DFT results

formula	symmetry	functional	remark	result
ordered In<sub>0.5</sub>GaAl<sub>1.5</sub>PN<sub>2</sub>	Cm	DFT (PBE)	-	volume of the unit cell 360.1 Å³; number of atoms in the cell 24
Sr3Au4In4	Immm	r2SCAN meta-GGA	-	unit-cell volume 561.4 Å³; number of atoms in the cell 22
Y<sub>4</sub>MgAgAl<sub>2</sub>	R-3m	r2SCAN meta-GGA	-	unit cell volume (hexagonal axes) 589.2 Å³; number of formula units Z 3
Mg<sub>2</sub>Cd<sub>4</sub>S<sub>3</sub>Se<sub>3</sub>	Cm	HISS	-	volume of the unit cell (Z = 2) 495.0 Å³
CsYS<sub>2</sub>	R-3m	r2SCAN meta-GGA	-	unit cell volume (hexagonal axes, Z = 3) 350.2 Å³; volume per atom 29.18 Å³
B<sub>4</sub>N<sub>3</sub>P	P-6m2	GFN1-xTB (tight binding)	doubtful: it relaxed to a cell whose proportions differ from the given one's by over 8%	unit-cell volume (Z = 1) 83.78 Å³
Bi<sub>7</sub>RhSi<sub>8</sub>O<sub>28</sub>	P1	r2SCAN meta-GGA	-	volume of the unit cell (44 atoms) 577.3 Å³
Sn<sub>3</sub>Ge<sub>2</sub>Pb<sub>7</sub>	P3m1	r2SCAN meta-GGA	-	unit cell volume (12 atoms) 443.8 Å³
LuIr<sub>3</sub>Be<sub>2</sub>	P6/mmm	r2SCAN meta-GGA	-	unit-cell volume 84.54 Å³; number of formula units Z 1
RbKNiSb<sub>2</sub>	Cmcm	DFT (PBE)	-	conventional cell volume 664.0 Å³; number of formula units Z 4
ZrRhGa	P6<sub>3</sub>/mmc	HSE06 hybrid DFT	-	conventional cell volume (Z = 2) 97.76 Å³; volume per atom 16.29 Å³
ScTaO<sub>4</sub>	P-4m2	DFT (PBE)	-	conventional cell volume 64.70 Å³; number of formula units Z 1
Ni<sub>2</sub>GaSnAl	P2<sub>1</sub>/m	r²SCAN+rVV10	-	volume of the conventional unit cell (10 atoms) 147.9 Å³
ZnSn<sub>2</sub>TeO<sub>8</sub>	C2/m	SCAN	-	conventional cell volume (24 atoms) 279.6 Å³
alpha-Cs<sub>3</sub>Sb<sub>2</sub>Cl<sub>9</sub>	P321	r²SCANh	-	conventional cell volume (14 atoms) 473.3 Å³; volume per atom 33.81 Å³
GeTiO4	Cc	SevenNet-l3i5 (machine-learned potential)	-	volume of the conventional unit cell (Z = 4) 527.3 Å³; volume per atom 21.97 Å³
WMoS<sub>4</sub>	R3m	GFN1-xTB (tight binding)	doubtful: it relaxed to a cell whose proportions differ from the given one's by over 8%	unit-cell volume (hexagonal axes) 308.7 Å³; number of formula units Z 3
RbV<sub>2</sub>Se<sub>4</sub>	Pnnm	r²SCAN+rVV10	-	cell volume (14 atoms) 350.3 Å³
K<sub>2</sub>SrHgCl<sub>6</sub>	R3	r²SCAN+rVV10	-	unit cell volume (hexagonal axes) 899.7 Å³; number of atoms in the cell 30
Zn<sub>8</sub>Sn	I4/mmm	DFT-LDA	-	unit cell volume (18 atoms) 257.0 Å³; volume per atom 14.28 Å³
CdMg<sub>3</sub>O<sub>4</sub>	P-4m2	DFT (PBEsol)	-	unit-cell volume 103.3 Å³; number of formula units Z 1; volume per atom 12.91 Å³
KH<sub>2</sub>OCl	Pmma	HSE06 hybrid DFT	-	cell volume V 190.4 Å³; number of atoms in the cell 10
CuAu-ordered GaAlN2	P-4m2	PET-OMAD-S (machine-learned potential)	-	unit-cell volume (4 atoms) 43.72 Å³
rhombohedral InSe	-	rev-vdW-DF2	-	unit cell volume (hexagonal axes, Z = 6) 358.3 Å³; volume per atom 29.86 Å³